Computed values

PBEsol run on IrCu in P-6m2 finished: lowest optical phonon frequency at Γ (imaginary shown as negative) = 108.0 cm-1, phonon contribution to the basal-plane electrical resistivity at 300 K = 17.25 μΩ-cm, ρc (phonon-limited, 300 K) = 29.54 μΩ-cm, electron-phonon coupling strength λ = 0.482, conduction-electron mean free path at 300 K = 3.708 nm